Calculated properties

We ran r²SCAN+rVV10 on a film of rhombohedral InF3(10-14) on rhombohedral Al2O3(11-23) and found that its ideal work of separation is 2.20 J/m², its shortest nearest-neighbour distance across the interface is 1.72 Å and its interface dipole is 1.61 eV.

When a film of hexagonal InN(11-20) on tetragonal SnO(001) is calculated with r²SCAN+rVV10, the ideal work of separation is 0.63 J/m², the shortest nearest-neighbour distance across the interface is 2.20 Å and the interface dipole is 0.47 eV.

We ran r²SCAN+rVV10 on a film of hexagonal Nb2GaC(0001) on hexagonal GaN(10-10) (remark: this method failed a lab check: work of separation) and found that its ideal work of separation is 3.74 J/m².

When a film of AlB2-type YbSi2(10-11) on trigonal MgI2(0001), lattice match 2 is calculated with r²SCAN+rVV10 (remark: this method failed a lab check: work of separation), the ideal work of separation is 0.238 J/m².

We ran r²SCAN+rVV10 on an In(101)/TiSi2(001) (C49 structure) stack and found that its ideal work of separation is 1.42 J/m², its work of adhesion Wad (at most 2γ_metal) is 1.03 J/m², its wetting angle θ is 0 deg and its equilibrium interface separation deq is 2.23 Å.

We ran r²SCAN+rVV10 on a film of t-ZrO2(100) on cubic Y2O3(110) and found that its ideal work of separation is 3.12 J/m², its shortest nearest-neighbour distance across the interface is 2.10 Å and its interface dipole is 1.14 eV.

We ran r²SCAN+rVV10 on a film of trigonal PtSe2(0001) on monoclinic Cu2GeS3(010) (remark: this method failed a lab check: work of separation) and found that its ideal work of separation is 0.242 J/m².

We ran r²SCAN+rVV10 on Fd-3m Gd2Ti2O7(100) on I41/a HfGeO4(001) and found that its ideal work of separation is 1.71 J/m², its shortest nearest-neighbour distance across the interface is 2.08 Å and its interface dipole is -0.302 eV.

We ran r²SCAN+rVV10 on Pmmn TaNi3(100) on Cmcm CaTi2O4(001) and found that its ideal work of separation is 2.90 J/m², its shortest nearest-neighbour distance across the interface is 1.97 Å and its work function difference (TaNi3 minus CaTi2O4) is 2.19 eV.

We ran r²SCAN+rVV10 on Pm-3m BaNbO3(100) on R-3m CdCN2(01-12) (remark: this method failed a lab check: work of separation) and found that its ideal work of separation is 1.24 J/m².

When a film of pyrochlore-type La2Zr2O7(110) on rhombohedral SnSb2Te4(0001) is calculated with r²SCAN+rVV10, the ideal work of separation is 0.26 J/m², the shortest nearest-neighbour distance across the interface is 3.22 Å and the interface dipole is -0.01 eV.

We ran r²SCAN+rVV10 on a film of β-Mg2Si(110) on orthorhombic CaZrO3(100) and found that its ideal work of separation is 1.24 J/m², its shortest nearest-neighbour distance across the interface is 1.93 Å and its interface dipole is 1.36 eV.

When a film of α-Al(100) on hexagonal LaZn5(10-10) is calculated with r²SCAN+rVV10, the ideal work of separation is 2.36 J/m², the shortest nearest-neighbour distance across the interface is 2.45 Å and the work function difference (Al minus LaZn5) is 0.21 eV.

When Fm-3m CaSe(100) on P63mc InN(11-20) is calculated with r²SCAN+rVV10, the ideal work of separation is 1.82 J/m², the shortest nearest-neighbour distance across the interface is 2.34 Å and the interface dipole is -1.04 eV.

When a film of D019 Ti3Al(0001) on hexagonal Ho(0001) is calculated with r²SCAN+rVV10, the ideal work of separation is 3.27 J/m², the shortest nearest-neighbour distance across the interface is 2.86 Å and the work function difference (Ti3Al minus Ho) is 1.10 eV.

When a film of cubic ZrIr3(110) on orthorhombic SrSn(111) is calculated with r²SCAN+rVV10, the ideal work of separation is 3.15 J/m², the shortest nearest-neighbour distance across the interface is 2.59 Å and the work function difference (ZrIr3 minus SrSn) is 1.37 eV.